* Ag5Cu3 [#10]: EAM (force field) cell volume V (Z = 1) 121.3 Å³, volume per atom 15.16 Å³
* CsAlAsH [#156]: r²SCAN cell volume V 99.16 Å³, number of atoms in the cell 4, volume per atom 24.79 Å³
* NaSc8(NH)(NH2)3F20 [#6]: r²SCAN cell volume V (40 atoms) 495.2 Å³
* Cs2Ag(BF4)F2 [P4/nbm]: HSEsol cell volume V 375.2 Å³, number of atoms in the cell 20, volume per atom 18.76 Å³
* BaBe5P4 [#119]: r²SCAN cell volume V 311.0 Å³, number of atoms in the cell 20
* perovskite BaSnO3: PET-OMat-S (machine-learned potential) cell volume V 73.51 Å³, number of atoms in the cell 5
* YWN3 [#11]: PET-MAD-S 1.6 (machine-learned potential) cell volume V 156.4 Å³, number of atoms in the cell 10, volume per atom 15.64 Å³
* MgAg2 [#227]: PBEsol cell volume V 451.2 Å³, number of formula units Z 8
* CsRbCaBrI3 [#44]: HISS cell volume V (Z = 2) 661.3 Å³, volume per atom 47.24 Å³
* Ti3AlC2 [P63/mmc]: HSEsol cell volume V 147.1 Å³, number of atoms in the cell 12
* In2AlPAs2 [#8]: PBEsol cell volume V (12 atoms) 303.1 Å³, volume per atom 25.26 Å³
* cubic perovskite SrRuO3: PET-OMat-S (machine-learned potential) cell volume V 62.55 Å³, number of atoms in the cell 5
* CuAg5Zn4Ga2 [#25]: r²SCAN cell volume V 186.2 Å³, number of formula units Z 1, volume per atom 15.52 Å³
* RuAg2Cu3 [#156]: MACE-MPA-0 (machine-learned potential) cell volume V 86.65 Å³, number of atoms in the cell 6
* W7Ag [Cmmm]: PET-OMat-S (machine-learned potential) cell volume V (16 atoms) 261.4 Å³
* Au2HgSiSTeSe2 [#8]: optPBE-vdW (remark: doubtful: it relaxed to a cell whose proportions differ from the given one's by over 8%) cell volume V (Z = 2) 436.9 Å³
* Al3PAs2 [Immm]: rVV10 cell volume V (Z = 2) 220.3 Å³
* Hf4CoSe8 [C2/m]: r²SCAN cell volume V (Z = 2) 593.7 Å³
* AlPd2 [#139]: PET-OMAD-S (machine-learned potential) cell volume V (6 atoms) 84.59 Å³
* FrNa2Be6(BO3)5 [C2]: r²SCAN cell volume V 649.0 Å³, number of formula units Z 2, volume per atom 11.19 Å³
* Hf5Mn4Cu [#123]: MACE-MPA-0 (machine-learned potential) cell volume V (10 atoms) 161.5 Å³, volume per atom 16.15 Å³
* Mg3NiO4 [#139]: r2SCAN+U cell volume V (Z = 2) 148.2 Å³
* Rb2GaAlSn4 [#122]: r²SCAN cell volume V (32 atoms) 985.3 Å³
* TiV2MoZn2C2 [#156]: r²SCAN cell volume V (8 atoms) 101.0 Å³
* KP2N3F2 [#150]: r²SCAN cell volume V (Z = 1) 104.1 Å³
* SrNb2V2O11 [#8]: r²SCAN cell volume V (Z = 2) 474.6 Å³, volume per atom 14.83 Å³
* Cs2NaSbCl6 double perovskite [#225]: PBE cell volume V 1311 Å³, number of atoms in the cell 40, volume per atom 32.77 Å³
* HgZn2Se3 [#9]: HSE06 cell volume V (24 atoms) 601.3 Å³
* Cu2Al [#189]: r²SCAN cell volume V (9 atoms) 112.2 Å³
* CoSe [#194]: PBEsol cell volume V 55.64 Å³, number of formula units Z 2, volume per atom 13.91 Å³
* SmNi2As2 [#139]: r²SCAN cell volume V 162.7 Å³, number of formula units Z 2
* Mg5S3Se2 [#160]: MACE-MPA-0 (machine-learned potential) cell volume V (hexagonal axes) 744.5 Å³, number of formula units Z 3